r²SCAN run on Ca5Au3 (I4/mcm), (101) slab, outermost layer Ca, subsurface Ca and Au and, on the other side, outermost layer Ca, subsurface Au finished: mean surface energy = 0.68 J/m², mean tensile surface stress averaged over directions = 0.8 N/m
r²SCAN run on Sr3Mn2WO9 (P-3m1), (0001) surface, ending in half a plane of Mn over SrO3 and, on the other side, ending in half a plane of Mn over Sr finished: mean surface energy = 1.41 J/m², mean tensile surface stress averaged over directions = -0.1 N/m
r²SCAN run on Ba2Pd4AgSb3 (P-4m2), (100) surface, ending in BaPd2Sb2 over BaPd2AgSb and, on the other side, ending in BaPd2AgSb over BaPd2Sb2 finished: mean surface energy = 0.79 J/m², mean tensile surface stress averaged over directions = 0.9 N/m
r²SCAN run on La3SnO3 (C2/m), (001) slab, outermost layer O, subsurface La and, on the other side, outermost layer Sn, subsurface La finished: mean surface energy = 0.90 J/m², mean tensile surface stress averaged over directions = 0.7 N/m